crystal; space group; method; remark; formation energy [eV atom⁻¹]
CoNi3PbGe; P3m1; r²SCAN; doubtful: it includes the strain energy of another functional's geometry; 0.1
SrFePuN3; P21/m; r²SCAN; -; -0.9
MgY3Ir2RhZn2; Amm2; PBEsol; -; -0.7
Cu2Au3Ga2; C2/m; r²SCAN; -; -0.1
Zr6NbPd5; Immm; r²SCAN; -; -0.5
Sn2Cd3Hg3Se2Te6; P1; HSE06; -; -0.3
YReNSeF2; P-1; r²SCAN+rVV10; -; -2.3
CaPd2Ga; Pnma; revTPSS; -; -0.7
MnFe(PO4)2; Pmc21; r²SCAN+U; -; -2.3
HgAs2S4; C2; r²SCANh; -; -0.2
La2CuIn2; C2/m; r²SCAN; -; -0.5
ZrCu2Sb; P63/mmc; r²SCAN; -; -0.2
MgAu5Al; P4/mmm; r²SCAN; -; -0.4
ordered Ga0.25Al0.75P0.5As0.5; Cmm2; PET-MAD-S 1.6 (machine-learned potential); -; -0.6
Sc24GeTe12S23; Pmm2; HSEsol; -; -1.8
ordered Ba0.2Sr0.8Sc2Zr2Sb2S; I4/m; r²SCAN; -; -1.2